Computed values

Q: What does DFT-PBEsol give for rhombohedral Zn₃MgO₄ (R3m)?
A: The unit cell volume (hexagonal axes) is 283.1 Å³ and the number of atoms in the cell is 24.

Task: estimate the rev-vdW-DF2 result for rhombohedral TiZr₂S₃Se₃ (R3).
Answer: cell volume V (hexagonal axes, Z = 3) 613.0 Å³

Q: What does DFT-PBEsol give for orthorhombic Ti₂NbC₂N (Amm2)?
A: The unit cell volume is 126.2 Å³ and the number of atoms in the cell is 12.

Task: estimate the DFT-r2SCAN result for orthorhombic CdSc₂ (Cmcm).
Answer: cell volume 274.2 Å³ and number of formula units Z 4

Task: estimate the DFT-r2SCAN result for tetragonal Zn₃Pt (I4/mmm).
Answer: cell volume (8 atoms) 111.5 Å³

Q: What does DFT-r2SCAN give for trigonal Ir₂ZnKO₆ (P3̄1m)?
A: The volume of the conventional unit cell (10 atoms) is 154.8 Å³.

Task: estimate the r2SCAN+U result for monoclinic Cu₅Cs₃O₄ (C2/m).
Answer: unit cell volume (48 atoms) 1195 Å³

Q: What does DFT-r2SCAN give for Y3VPt12 (P4/mmm)?
A: The cell volume is 265.1 Å³, the number of atoms in the cell is 16 and the volume per atom is 16.57 Å³.

Q: What does DFT-r2SCAN give for Al3B3As4Sb2 (P3m1)?
A: The cell volume is 240.0 Å³, the number of formula units Z is 1 and the volume per atom is 20.00 Å³.

Task: estimate the DFT-PBEsol result for Ge2Si5C (P3m1).
Answer: conventional cell volume 144.1 Å³, number of formula units Z 1 and volume per atom 18.02 Å³

Q: What does GFN1-xTB (tight binding) give for Ge3Si7 (Imm2)?
A: The volume of the unit cell is 452.6 Å³ and the number of formula units Z is 2.

Task: estimate the EAM (force field) result for Al3Co (Pm-3m).
Answer: unit cell volume 60.75 Å³ and number of atoms in the cell 4

Q: What does PET-OMAD-S (machine-learned potential) give for PtSbAs (P21/c)?
A: The unit cell volume (Z = 4) is 251.6 Å³.

Task: estimate the r2SCAN+rVV10 result for monoclinic InBS₃ (P2₁/c).
Answer: cell volume 413.0 Å³, number of formula units Z 4 and volume per atom 20.65 Å³

Q: What does DFT-PBEsol give for orthorhombic Sn₂SrSe₃ (Pmc2₁)?
A: The volume of the unit cell (12 atoms) is 327.9 Å³ and the volume per atom is 27.33 Å³.

Task: estimate the DFT-r2SCAN result for orthorhombic CoFe₂Re₂WP₃ (Pnma).
Answer: cell volume V 422.6 Å³, number of atoms in the cell 36 and volume per atom 11.74 Å³

Q: What does DFT-PBEsol give for tetragonal MgH₂?
A: The unit cell volume (Z = 2) is 60.03 Å³ and the volume per atom is 10.00 Å³.

Task: estimate the B3LYP result for tetragonal Cu₇AgP₈N₁₆ (I4̄).
Answer: volume of the unit cell (64 atoms) 647.0 Å³

Q: What does r2SCAN+rVV10 give for AgZnGaTe3 (P-4)?
A: The unit cell volume is 706.6 Å³ and the number of formula units Z is 4.

Q: What does rVV10 give for BiTeF (P3m1)?
A: The unit cell volume is 77.31 Å³ and the number of formula units Z is 1.

Q: What does DFT-PBEsol give for Rb2AgPS4 (P-1)?
A: The unit-cell volume (16 atoms) is 426.1 Å³.

Task: estimate the DFT-r2SCAN result for Heusler SnZrPd₂.
Answer: unit-cell volume 286.6 Å³ and number of formula units Z 4

Task: estimate the DFT-r2SCAN result for rhombohedral RaMgC₂O₆ (R3̄m).
Answer: cell volume (hexagonal axes) 377.1 Å³, number of atoms in the cell 30 and volume per atom 12.57 Å³

Q: What does DFT-PBE give for Cs2PbSnCl6 (P4/m)?
A: The unit cell volume (10 atoms) is 362.2 Å³ and the volume per atom is 36.22 Å³.